First-principles data

With DFT-r2SCAN, we obtain for CrO₂·H₂O (No. 1) a cell volume V (Z = 2) of 114.1 Å³. With DFT-r2SCAN, we obtain for Tl2TiF6 (P-3m1) a volume of the conventional unit cell of 144.2 Å³, a number of formula units Z of 1 and a volume per atom of 16.02 Å³. Calculations on hexagonal nickel(II) telluride with DFT-PBE yield a unit cell volume (Z = 2) of 73.90 Å³ and a volume per atom of 18.48 Å³. With DFT-PBEsol, we obtain for zirconium germanate (ZrGeO₄) (No. 14) a volume of the conventional unit cell (12 atoms) of 135.0 Å³. Calculations on Pt₄NiFe (No. 65) with DFT-r2SCAN yield a unit cell volume (Z = 2) of 169.3 Å³. With HISS+SOC, we obtain for wolframite indium tantalate a unit cell volume (12 atoms) of 142.4 Å³. With r2SCAN+rVV10, we obtain for Pt₅Os₄ (No. 139) a cell volume of 262.9 Å³ and a number of atoms in the cell of 18. With r2SCAN+rVV10, we obtain for RhNaO₂ (No. 194) a unit-cell volume of 85.92 Å³ and a number of atoms in the cell of 8. With MACE-MPA-0 (machine-learned potential), we obtain for Lu2CdS4 (Fd-3m) a cell volume (Z = 8) of 1382 Å³ and a volume per atom of 24.68 Å³. Calculations on AlB₃N₄ (No. 44) with PBEsol+D3(BJ) (remark: doubtful: it relaxed to a cell whose proportions differ from the given one's by over 8%) yield a cell volume of 147.1 Å³ and a number of atoms in the cell of 16. Calculations on Pd₂Hf (No. 191) with DFT-r2SCAN yield a volume of the conventional unit cell (Z = 1) of 50.71 Å³. With PET-OMat-S (machine-learned potential), we obtain for MnGeF₄ (No. 15) a unit cell volume (Z = 4) of 337.6 Å³. With DFT-HSE06, we obtain for YPtAl (P-62m) a unit cell volume (Z = 3) of 176.6 Å³ and a volume per atom of 19.62 Å³. With DFT-r2SCAN, we obtain for Ge₃SiO₈ (No. 14) a cell volume V (24 atoms) of 214.8 Å³. With DFT-r2SCAN, we obtain for Co₂SrSb₂ (No. 139) a unit-cell volume of 211.6 Å³ and a number of atoms in the cell of 10. With DFT-r2SCAN, we obtain for Bi₄Tl₃O₁₂ (No. 146) a volume of the unit cell (hexagonal axes, 57 atoms) of 840.2 Å³. Calculations on cesium magnesium fluoride (CsMgF₃) (No. 221) with DFT-r2SCAN yield a volume of the unit cell of 73.75 Å³ and a number of atoms in the cell of 5. With DFT-r2SCAN, we obtain for CsGaBr4 (Pna21) a unit cell volume of 938.2 Å³ and a number of atoms in the cell of 24. Calculations on cesium tellurate (Cs₂TeO₄) (No. 62) with DFT-r2SCAN yield a unit cell volume of 670.0 Å³ and a number of atoms in the cell of 28. With DFT-r2SCAN, we obtain for Mn₂MgSiO₆ (No. 146) (remark: not the ground state) a cell volume V (hexagonal axes) of 285.3 Å³ and a number of formula units Z of 3. With optB88-vdW, we obtain for AlV4S8 (F-43m) a cell volume of 914.7 Å³, a number of formula units Z of 4 and a volume per atom of 17.59 Å³. With SevenNet-0 (machine-learned potential), we obtain for Zr₂CTl MAX phase a unit cell volume of 151.6 Å³, a number of atoms in the cell of 8 and a volume per atom of 18.95 Å³. Calculations on Al2O3 (R-3) with DFT-PBE yield a unit cell volume (hexagonal axes, Z = 6) of 277.7 Å³. With DFT-PBEsol, we obtain for Fe3In2 (R-3m) a volume of the conventional unit cell (hexagonal axes) of 457.4 Å³ and a number of formula units Z of 6. With DFT-r2SCAN, we obtain for MgNaP (No. 129) a cell volume of 128.0 Å³ and a number of formula units Z of 2. With DFT (LDA), we obtain for wurtzite boron phosphide a unit cell volume (Z = 2) of 45.28 Å³. With DFT-r2SCAN, we obtain for calcium azide (Ca(N₃)₂) (No. 70) a unit cell volume (56 atoms) of 736.4 Å³. Calculations on Ta3CoB5 (P-62m) with DFT-r2SCAN yield a conventional cell volume of 88.47 Å³, a number of formula units Z of 1 and a volume per atom of 9.830 Å³. With AM05, we obtain for joegoldsteinite (manganese thiochromite) a volume of the unit cell (56 atoms) of 963.2 Å³. With DFT-PBEsol, we obtain for Zn4Sn2S3Se3 (Cm) a unit cell volume of 639.0 Å³, a number of formula units Z of 2 and a volume per atom of 26.63 Å³. With rigid-ion Morse (force field), we obtain for MgZnSn2O6 (R3) a volume of the conventional unit cell (hexagonal axes) of 340.1 Å³ and a number of atoms in the cell of 30. Calculations on Ru₄Zr₃Ge₄ (No. 71) with PET-OMAD-S (machine-learned potential) yield a cell volume V (22 atoms) of 356.6 Å³.